Calculated properties

r2SCAN run on Co2Ge (Pnma), (210) surface, slab: large finished: F adsorption energy (r2SCAN) = -0.47 eV